Computed values

* LaCuW2O8 (lanthanum copper tungsten oxide) (P-1), (10-1) slab, outermost layer O, subsurface O, from the bulk band edges: HSE06 surface EA 3.68 eV
* In2Ga2BAs5 (11-20) (R3m), film thickness 8.0 Å: LDA surface EA 4.20 eV
* CuAlSe2 (copper aluminum selenide) (P42/m), (101) slab, outermost layer Se, subsurface AlSe, from the bulk band edges: HSE06 surface EA 3.13 eV
* Nb2O3 (niobium oxide) (R-3), (10-11) slab, film thickness 12.5 Å: N12-SX surface EA 3.66 eV
* Bi10O12(SeO4)3 (100) (C2), outermost layer BiO, subsurface O, from the bulk band edges: HSE06 surface EA 2.99 eV
* AgCuAl2S4 (I-42m), (001) surface, ending in Ag (out of AgCu) over 2 S, from the bulk band edges: HSE06 surface EA 2.50 eV
* CaLa2Cu2O6 (calcium lanthanum copper oxide) (I4/mmm), (101) slab, outermost layer CuO, subsurface O, from the bulk band edges: r2SCAN surface EA 3.57 eV
* CdSe (cadmium selenide) (P42/mnm), (001) slab, film thickness 4.3 Å: HSE06 surface EA 3.35 eV; vs measured: CdSe (hexagonal, P63mc): surface electron affinity 4.95 eV
* cubic perovskite PbTiO3 (310), outermost layer half a layer of O, subsurface PbTiO, from the bulk band edges: r2SCAN surface EA 3.79 eV
* Sr2YSbO6 (01-12) (R-3), outermost layer 2 O, subsurface YSb, from the bulk band edges: r2SCAN surface EA 0.92 eV
* Mg-Zr-Ni-Bi compound MgZrNi2Bi2 (I-42d), (001) slab, outermost layer 2 Ni, subsurface MgZrBi2, from the bulk band edges: HSE06 surface EA 3.28 eV
* Mg2CdHgSe4 (magnesium cadmium mercury selenide) (P3m1), (11-20) slab, film thickness 6.4 Å: r2SCAN surface EA 3.82 eV
* ZnSiAsP (20-1) (Cc), outermost layer ZnP, subsurface SiAs, from the bulk band edges: HSE06 surface EA 3.74 eV
* YSI (Pmmn), sheet, N = 2 layers: mTASK surface EA 2.94 eV
* La2MgO4 (lanthanum magnesium oxide) (I4/mmm), (101) slab, outermost layer half a layer of MgO, subsurface O, from the bulk band edges: HSE06 surface EA 1.88 eV
* distorted perovskite CaHfS3 (100), outermost layer 2 S, subsurface Ca, from the bulk band edges: HSE06 surface EA 4.31 eV
* Ag2Ga2Te3Se (001) (C2), outermost layer Te, subsurface Ga, from the bulk band edges: r2SCAN+rVV10 surface EA 4.52 eV
* Ba3Nb2O2(PO4)4 (010) (P-1), outermost layer half a layer of BaO2, subsurface O, from the bulk band edges: r2SCAN surface EA 2.91 eV
* Ca3MgTe4 (calcium magnesium telluride) (P4/mmm), (001) slab, outermost layer MgTe, subsurface CaTe, from the bulk band edges: HSE06 surface EA 3.65 eV
* Cu2SnCl6 (R-3), sheet, 2 layers: LDA surface EA 5.36 eV
* U(P2S6)2 (110) (I41/a), outermost layer half a layer of S, subsurface half a layer of S, S, P, P, S, S, S, U, S, S, S, P, P, S and 2 S, from the bulk band edges: HSE06 surface EA 4.43 eV
* AgMgNiF6 (silver magnesium nickel fluoride) (C2/c), (011) slab, outermost layer F, subsurface 2 F, from the bulk band edges: HSE06 surface EA 6.60 eV
* CaLaAl3O7 (calcium lanthanum aluminum oxide) (P21), (100) slab, outermost layer Ca, subsurface half a layer of La and 2 O, from the bulk band edges: HSE06 surface EA -1.75 eV
* vacancy-ordered double perovskite K2TiCl6 (111), film thickness 22.5 Å: HISS surface EA 4.08 eV
* chalcopyrite BeGeP2 (110), outermost layer P, subsurface BeGe, from the bulk band edges: r2SCAN surface EA 4.42 eV
* LiReO4 (lithium rhenium oxide) (P-1), (001) slab, outermost layer 3 O, subsurface Li, from the bulk band edges: HSE06 surface EA 3.67 eV
* Ba2RuH6 (barium ruthenium hydride) (Fm-3m), (331) slab, outermost layer 2 H, subsurface BaH, from the bulk band edges: HSE06 surface EA 1.07 eV
* K2OsCOBr5 (001) (Pnma), outermost layer O, subsurface Br, C, Br, Br and 2 K, from the bulk band edges: HSE06 surface EA 5.04 eV
* Pb3SnTe4 (lead tin telluride) (P4/mmm), (111) slab, outermost layer SnTe, subsurface PbTe, from the bulk band edges: r2SCAN+rVV10 surface EA 3.78 eV
* Y4Mo4O11 (yttrium molybdenum oxide) (Pbam), (010) slab, outermost layer Y, subsurface Y and 4 O, from the bulk band edges: r2SCAN+U surface EA 0.49 eV
* NiCoCr4S8 (nickel cobalt chromium sulfide) (F-43m), (310) slab, outermost layer half a layer of Cr2S4, subsurface 2 S, from the bulk band edges: HSE06 surface EA 5.15 eV
* Ba2Mn2As2O (C2/m), (111) surface, ending in Mn over Ba, from the bulk band edges: r2SCAN surface EA 2.19 eV